Calculated properties

PBEsol gives a (110)-oriented film of FeTaZr2 (~9 Å thick, outermost Fe replaced by Co) an average nearest-neighbor distance of 2.599 Å, a distance between the outermost atomic planes of 6.703 Å and a shortest interatomic distance between a substituted site and the remainder of the film of 2.456 Å.
r²SCAN gives the (010) facet of CHf3N2Nb [Imm2, #44] (6.8 Å thick film) an average nearest-neighbor distance of 2.172 Å, a film thickness t from the outermost nuclear positions of 4.877 Å and a shortest interatomic distance d_min of 2.044 Å.
r²SCAN gives BeHgZn2S4 [R3m] (+1.5% uniaxial strain along [1-100], other dimensions held) an average nearest-neighbor distance of 2.272 Å, a distance from sulfur to the closest atom in its first coordination shell of 2.082 Å and a largest S–ligand distance in the first coordination shell of 2.532 Å.
r²SCAN predicts that AgAlCoTa [F-43m, #216] (lattice fixed to that of TaRuAgAl) has an average nearest-neighbor distance of 2.733 Å and an avg. NN distance at the Co site (8 neighbors) of 2.733 Å.
HSE06 predicts that PbCd2STe2 [Imm2] (+1.5% biaxial strain in the (001) plane, other dimensions held) has an average nearest-neighbor distance of 2.788 Å, a distance from tellurium to the closest atom in its first coordination shell of 2.843 Å and a largest Te–ligand distance in the first coordination shell of 3.143 Å.
PBEsol gives a (100)-oriented film of Au2Ca2Zn (approximately 11 Å thick, indexed in the ordered unit cell, with Y on the outermost Ca sites) an average nearest-neighbor distance of 2.738 Å, a distance between the outermost atomic planes of 9.927 Å and a shortest interatomic distance between a substituted site and the remainder of the film of 2.840 Å.
r²SCAN gives the (001) facet of Ge2Hf2NbTa [Immm, #71] (22.0 Å thick film) an average nearest-neighbor distance of 2.746 Å, a film thickness t from the outermost nuclear positions of 19.38 Å and a shortest interatomic distance d_min of 2.724 Å.
r²SCAN predicts that the (11-20) facet of MoPd3 [R-3m, #166] (6.9 Å thick film) has an average nearest-neighbor distance of 2.626 Å, a film thickness t from the outermost nuclear positions of 5.421 Å and a shortest interatomic distance d_min of 2.504 Å.
r²SCAN predicts that the (100) facet of Pb3SSe4Sn2 [I4/mmm, #139] (4.2 Å thick film) has an average nearest-neighbor distance of 2.776 Å, a film thickness t from the outermost nuclear positions of 3.258 Å and a shortest interatomic distance d_min of 2.718 Å.
r²SCAN gives Au2Ti3Zr3 [R32, #155] (lattice fixed to that of Ti3Nb3Au2) an average nearest-neighbor distance of 2.643 Å and an avg. NN distance at the Zr site (14 neighbors) of 2.999 Å.
r²SCAN predicts that A15 IrV3 ([001], [110] shear strain component = +2.25%) has an average nearest-neighbor distance of 2.444 Å, a distance from iridium to the closest atom in its first coordination shell of 2.642 Å and a largest Ir–ligand distance in the first coordination shell of 2.675 Å.
r²SCAN predicts that Al4N3P [Cm] (on the lattice of Ga4N3P) has an average nearest-neighbor distance of 1.994 Å and an avg. NN distance at the Al site (4 neighbors) of 2.065 Å.
r²SCAN predicts that NbN [Pm-3m] (on the lattice of NbO) has an average nearest-neighbor distance of 2.109 Å and an avg. NN distance at the N site (4 neighbors) of 2.109 Å.
r²SCAN predicts that the (001) facet of AsPd8Zn2 [Immm, #71] (6.6 Å thick film) has an average nearest-neighbor distance of 2.538 Å, a film thickness t from the outermost nuclear positions of 4.831 Å and a shortest interatomic distance d_min of 2.413 Å.
r²SCAN gives CaNiRuSi2 [I-4m2, #119] (lattice fixed to that of CaPdRuSi2) an average nearest-neighbor distance of 2.534 Å and an avg. NN distance at the Ni site (4 neighbors) of 2.372 Å.
PBEsol gives GdMnRuSi2 [I-4m2] (on the lattice of GdMnRuGe2) an average nearest-neighbor distance of 2.554 Å and an avg. NN distance at the Si site (5 neighbors) of 2.451 Å.
r²SCAN gives WCo2Ni [P4/mmm] (+2.4% uniaxial strain along [001], other dimensions held) an average nearest-neighbor distance of 2.538 Å, a distance from nickel to the closest atom in its first coordination shell of 2.538 Å and a largest Ni–ligand distance in the first coordination shell of 2.563 Å.